Task: estimate the GGA-PBEsol result for Cs1 Na1 S2 Zn1 [#119].
Answer: lowest optical phonon frequency at Γ (imaginary shown as negative) 53.29 cm-1, mean clamped-ion dielectric constant 4.799, polarization-averaged long-wavelength refractive index 2.191 and optical anisotropy Δn (ne − no) -0.153

Q: What does r²SCAN give for B1 hafnium monocarbide (+3% biaxial strain in the (111) plane, other dimensions held)?
A: The lowest optical phonon frequency at Γ (imaginary shown as negative) is 353.5 cm-1.

Task: estimate the PET-MAD-S 1.6 (machine-learned potential) result for Cr1 Mo1 Ta4 Ti4 [#2] (-3.6% biaxial strain in the (001) plane).
Answer: lowest optical phonon frequency at Γ (imaginary shown as negative) 90.99 cm-1

Task: estimate the r2SCAN+D3(BJ) result for S1 Se3 Ta1 W1 [#156].
Answer: lowest optical phonon frequency at Γ (imaginary shown as negative) 20.78 cm-1

Q: What does GGA-PBEsol give for Ag1 Cu1 S4 Tl2 [#121]?
A: The lowest optical phonon frequency at Γ (imaginary shown as negative) is 42.93 cm-1.

Task: estimate the LDA result for BaIn3 [Pm-3m].
Answer: lowest optical phonon frequency at Γ (imaginary shown as negative) 38.61 cm-1

Q: What does rVV10 give for WSn3S5Se3 [Pm]?
A: The lowest optical phonon frequency at Γ (imaginary shown as negative) is 38.39 cm-1.

Q: What does GGA-PBEsol give for PbTiO3 (PTO) [#11]?
A: The lowest optical phonon frequency at Γ (imaginary shown as negative) is 43.90 cm-1.

Task: estimate the GGA-PBEsol result for Cs4Li4PoTe3 [I4mm].
Answer: lowest optical phonon frequency at Γ (imaginary shown as negative) 46.36 cm-1, mean clamped-ion dielectric constant 4.978, polarization-averaged long-wavelength refractive index 2.231 and optical anisotropy Δn (ne − no) -0.118

Q: What does GGA-PBEsol give for Al6 As2 P1 Sb3 [#156]?
A: The lowest optical phonon frequency at Γ (imaginary shown as negative) is 35.84 cm-1, the directionally averaged lattice thermal conductivity κL at room temperature is 22.22 W/m-K, the lattice contribution to the thermal conductivity normal to the c axis at room temperature is 25.98 W/m-K and the average lattice thermal conductivity of the isotopically pure crystal at room temperature is 22.46 W/m-K.

Q: What does optB88-vdW give for Pt1 V1 [#123]?
A: The lowest optical phonon frequency at Γ (imaginary shown as negative) is 161.5 cm-1.

Task: estimate the GGA-PBEsol result for Na2 Sb1 Te4 Y1 [#10] (on the lattice of Na2LaSbTe4).
Answer: lowest optical phonon frequency at Γ (imaginary shown as negative) 40.88 cm-1

Task: estimate the r²SCAN result for InAl2P3 [Immm].
Answer: lowest optical phonon frequency at Γ (imaginary shown as negative) 59.44 cm-1

Task: estimate the GGA-PBEsol result for C5 Ti3 V2 [#12].
Answer: lowest optical phonon frequency at Γ (imaginary shown as negative) 252.4 cm-1

Task: estimate the r²SCAN result for NaBiS2 (sodium bismuth sulfide) [#166].
Answer: lowest optical phonon frequency at Γ (imaginary shown as negative) 78.29 cm-1

Task: estimate the PET-MAD-S 1.6 (machine-learned potential) result for cristobalite-type boron arsenate.
Answer: lowest optical phonon frequency at Γ (imaginary shown as negative) 213.9 cm-1, directionally averaged lattice thermal conductivity κL at room temperature 40.92 W/m-K, lattice contribution to the thermal conductivity normal to the c axis at room temperature 42.82 W/m-K, c-axis phonon thermal conductivity κph at room temperature 37.11 W/m-K and average lattice thermal conductivity of the isotopically pure crystal at room temperature 41.04 W/m-K